First-principles data

## SrSc₂MgAu₄ intermetallic (R-3m, #166)
r2SCAN results
remark: metallic, and in good metals electrons carry most of the heat
ratio of bulk to shear moduli (K/G): 2.30
vl: 3.16 km s⁻¹
shear wave velocity: 1.66 km s⁻¹
Debye velocity: 1.85 km s⁻¹
Debye temperature: 197 K
minimum lattice thermal conductivity: 0.46 W/m·K

## KSn₂I₅ (potassium tin iodide) (I4/mcm, #140)
r2SCAN+rVV10 results
ratio of bulk to shear moduli (K/G): 1.59
vl: 2.27 km s⁻¹
shear wave velocity: 1.33 km s⁻¹
Debye velocity: 1.47 km s⁻¹
Debye temperature: 131 K
minimum lattice thermal conductivity: 0.24 W/m·K

## BiSbTe3 (P21/m)
r2SCAN+rVV10 results
ratio of bulk to shear moduli (K/G): 2.08
vl: 2.56 km s⁻¹
shear wave velocity: 1.38 km s⁻¹
Debye velocity: 1.54 km s⁻¹
Debye temperature: 140 K
minimum lattice thermal conductivity: 0.27 W/m·K

## SrNiZnGe₂ (strontium nickel zinc germanide) (I-4m2, #119)
r2SCAN results
remark: metallic, and in good metals electrons carry most of the heat
ratio of bulk to shear moduli (K/G): 1.77
vl: 4.65 km s⁻¹
shear wave velocity: 2.64 km s⁻¹
Debye velocity: 2.93 km s⁻¹
Debye temperature: 330 K
minimum lattice thermal conductivity: 0.79 W/m·K

## Sc₄Bi₂AsP (P2/m, #10)
r2SCAN results
remark: metallic, and in good metals electrons carry most of the heat
ratio of bulk to shear moduli (K/G): 1.78
vl: 4.67 km s⁻¹
shear wave velocity: 2.64 km s⁻¹
Debye velocity: 2.94 km s⁻¹
Debye temperature: 307 K
minimum lattice thermal conductivity: 0.68 W/m·K

## Ti₅Ta₂Al₂ intermetallic (C2/m, #12)
r2SCAN results
remark: metallic, and in good metals electrons carry most of the heat
ratio of bulk to shear moduli (K/G): 2.50
vl: 5.29 km s⁻¹
shear wave velocity: 2.70 km s⁻¹
Debye velocity: 3.03 km s⁻¹
Debye temperature: 351 K
minimum lattice thermal conductivity: 0.90 W/m·K

## hexagonal yttrium oxide sulfide (P-3m1, #164)
r2SCAN results
ratio of bulk to shear moduli (K/G): 1.79
vl: 6.72 km s⁻¹
shear wave velocity: 3.80 km s⁻¹
Debye velocity: 4.23 km s⁻¹
Debye temperature: 495 K
minimum lattice thermal conductivity: 1.2 W/m·K

## Ca₂LaIn₉ intermetallic (P4/mmm, #123)
r2SCAN results
remark: metallic, and in good metals electrons carry most of the heat
ratio of bulk to shear moduli (K/G): 1.74
vl: 3.52 km s⁻¹
shear wave velocity: 2.01 km s⁻¹
Debye velocity: 2.23 km s⁻¹
Debye temperature: 224 K
minimum lattice thermal conductivity: 0.48 W/m·K

## LaAg₂Zn₂ intermetallic (I4/mmm, #139)
r2SCAN results
remark: metallic, and in good metals electrons carry most of the heat
ratio of bulk to shear moduli (K/G): 4.23
vl: 3.56 km s⁻¹
shear wave velocity: 1.51 km s⁻¹
Debye velocity: 1.71 km s⁻¹
Debye temperature: 185 K
minimum lattice thermal conductivity: 0.48 W/m·K

## BaSr3Au (Pm-3m)
r2SCAN results
remark: metallic, and in good metals electrons carry most of the heat
ratio of bulk to shear moduli (K/G): 1.83
vl: 2.81 km s⁻¹
shear wave velocity: 1.58 km s⁻¹
Debye velocity: 1.76 km s⁻¹
Debye temperature: 143 K
minimum lattice thermal conductivity: 0.25 W/m·K

## Y₂NiGa₃ intermetallic (Cm, #8)
r2SCAN results
remark: metallic, and in good metals electrons carry most of the heat
ratio of bulk to shear moduli (K/G): 1.60
vl: 5.01 km s⁻¹
shear wave velocity: 2.92 km s⁻¹
Debye velocity: 3.24 km s⁻¹
Debye temperature: 361 K
minimum lattice thermal conductivity: 0.85 W/m·K

## La₃CuAl₂O₉ (lanthanum copper aluminum oxide) (P-3m1, #164)
r2SCAN results
ratio of bulk to shear moduli (K/G): 1.58
vl: 7.43 km s⁻¹
shear wave velocity: 4.35 km s⁻¹
Debye velocity: 4.83 km s⁻¹
Debye temperature: 645 K
minimum lattice thermal conductivity: 1.8 W/m·K

## Ca₃AgZn₂ intermetallic (P4/mmm, #123)
r2SCAN results
remark: metallic, and in good metals electrons carry most of the heat
ratio of bulk to shear moduli (K/G): 1.90
vl: 4.00 km s⁻¹
shear wave velocity: 2.22 km s⁻¹
Debye velocity: 2.48 km s⁻¹
Debye temperature: 253 K
minimum lattice thermal conductivity: 0.56 W/m·K

## CaCoAuP (calcium cobalt gold phosphide) (P4/nmm, #129)
r2SCAN results
remark: metallic, and in good metals electrons carry most of the heat
ratio of bulk to shear moduli (K/G): 2.32
vl: 4.26 km s⁻¹
shear wave velocity: 2.23 km s⁻¹
Debye velocity: 2.49 km s⁻¹
Debye temperature: 283 K
minimum lattice thermal conductivity: 0.70 W/m·K

## BaZnCrF₇ (barium zinc chromium fluoride) (P2₁/c, #14)
r2SCAN+U results
ratio of bulk to shear moduli (K/G): 2.18
vl: 4.66 km s⁻¹
shear wave velocity: 2.49 km s⁻¹
Debye velocity: 2.78 km s⁻¹
Debye temperature: 351 K
minimum lattice thermal conductivity: 0.97 W/m·K

## Zr₂Ni₄InGa intermetallic (P-3m1, #164)
r2SCAN results
remark: metallic, and in good metals electrons carry most of the heat
ratio of bulk to shear moduli (K/G): 2.52
vl: 5.39 km s⁻¹
shear wave velocity: 2.74 km s⁻¹
Debye velocity: 3.07 km s⁻¹
Debye temperature: 370 K
minimum lattice thermal conductivity: 0.99 W/m·K